Calculated properties

* Sb3As (R3): r²SCAN+rVV10 E_form 0.07 eV/atom
* AgBS2 (I-42d): HSEsol E_form -0.36 eV/atom
* alpha-stannous oxide: rev-vdW-DF2 E_form -1.41 eV/atom; vs lab value: formation enthalpy -1.48 eV/atom (single crystal, 298 K)
* Na2MgSnTe4 (I-42m): r²SCAN+rVV10 E_form -0.76 eV/atom
* cadmium indium sulfide (Ama2): PET-OMat-S (machine-learned potential) E_form -0.58 eV/atom
* LaPbTlSe6 (I422): DFT-r2SCAN E_form -0.85 eV/atom
* ordered Ge0.25Si0.75 (R3m): SCAN E_form 0.02 eV/atom
* AlTlLi2O4 (I-42m): DFT-r2SCAN E_form -2.09 eV/atom